DFT results

Formula  Symmetry  Theory  Result
TiZr5Hf2C4N4  C2/m, No. 12  DFT-r2SCAN  cell volume 388.4 Å³; number of atoms in the cell 32
orthorhombic arsenic anhydride  -  DFT-PBEsol  volume of the unit cell (28 atoms) 346.6 Å³
Pd8Pt4Ti3Zr  I4/mmm, No. 139  EAM (force field)  unit-cell volume (32 atoms) 509.6 Å³
Al2ZnSc  P4/mmm, No. 123  DFT-r2SCAN  volume of the unit cell (4 atoms) 67.04 Å³
Cd2Ba2As3  C2/m, No. 12  r²SCAN+rVV10  unit cell volume 801.9 Å³; number of atoms in the cell 28; volume per atom 28.64 Å³
InHg2LiS4  I-42m, No. 121  DFT-HSE06  unit cell volume 389.4 Å³; number of formula units Z 2
Al6ZnAu3Pd6Ni2  Cm, No. 8  DFT-r2SCAN  cell volume 1028 Å³; number of formula units Z 4
La2Rh2Au  P4/mbm  DFT-r2SCAN  conventional cell volume (Z = 2) 222.8 Å³
SrLiBO3  P2_1/c, No. 14  RPBE  cell volume (Z = 4) 304.3 Å³
YTiSi  P4/nmm  DFT-r2SCAN  unit-cell volume (Z = 2) 124.1 Å³; volume per atom 20.69 Å³
Ni3ScB2  Imma, No. 74  DFT-r2SCAN  volume of the conventional unit cell 243.6 Å³; number of atoms in the cell 24
Al6PdGe2  P-62m, No. 189  DFT (LDA)  unit cell volume 146.8 Å³; number of atoms in the cell 9; volume per atom 16.31 Å³
TiCr5Ga2  P-4m2  DFT-PBEsol  cell volume 98.39 Å³; number of atoms in the cell 8
Ni2Re3W2Ta2  I4/mmm, No. 139  DFT-r2SCAN  conventional cell volume (18 atoms) 264.6 Å³; volume per atom 14.70 Å³
Nb5W2  I4/mmm  DFT-r2SCAN  unit cell volume (Z = 2) 242.0 Å³
ZnPtSr2N  P4/mmm, No. 123  DFT-HSE06  volume of the conventional unit cell (5 atoms) 113.7 Å³
Cu6ZnAl5  Immm  DFT-r2SCAN  volume of the unit cell (24 atoms) 307.4 Å³
C18H28Cl4N4O10S2Zn  P-1, No. 2  r²SCAN+rVV10  unit cell volume 670.7 Å³; number of formula units Z 1
Cr2RbF6  Fd-3m, No. 227  DFT-PBE  volume of the conventional unit cell 1170 Å³; number of atoms in the cell 72
Pt3Mo  I4/mmm, No. 139  DFT-r2SCAN  unit cell volume (Z = 2) 121.3 Å³
In2AgSc3  P4/mmm, No. 123  LAK  unit cell volume 137.0 Å³; number of atoms in the cell 6
HfNbRu2  P4/mmm  DFT-r2SCAN  cell volume 65.16 Å³; number of atoms in the cell 4; volume per atom 16.29 Å³
beta-tritin tetranitride  P6_3/m, No. 176  DFT-r2SCAN  cell volume 233.0 Å³; number of atoms in the cell 14; volume per atom 16.65 Å³
MgCaPH  R-3m, No. 166  DFT-HSE06  volume of the conventional unit cell (hexagonal axes) 445.1 Å³; number of formula units Z 6